DFT results

Calculations on NbPt₂Cu (I4/mmm, #139) with r2SCAN meta-GGA yield a reflection dip wavelength λ_dip of 670 nm and a R at the reflectance dip of 49 %.